| crystal | space group | experiment | theory | result |
|---|---|---|---|---|
| LiScTiO₄ | Ima2 | - | DFT-r2SCAN | mass per unit volume 3.43 g/cm3; cohesion energy 6.36 eV/atom |
| CdI2-type HfS₂ | - | density 6.03 g/cm³ | r²SCAN+D4 | mass per unit volume 5.90 g/cm3; energy relative to competing phases -90 meV atom⁻¹ |
| TiO2 | Pnma | TiO2 (tetragonal): density 4.26 g/cm³ (colourless tetragonal form) | DFT-r2SCAN | mass per unit volume 2.652 g/cm3; mean distance to the closest neighbouring atom 1.830 Å; length of lattice vector a 5.920 Å; b lattice parameter 3.732 Å; c 9.056 Å; shortest interatomic distance involving Ti 1.774 Å |
| LaI₃ | P6₃/m | LaI3 (Cmcm): cohesive energy 3.67 eV per atom (heats of formation); LaI3 (orthorhombic, Cmcm): density 5.6 g/cm³ (298 K) | r²SCAN+rVV10 | mass per unit volume 5.45 g/cm3; energy relative to competing phases 17 meV atom⁻¹; cohesion energy 3.87 eV/atom |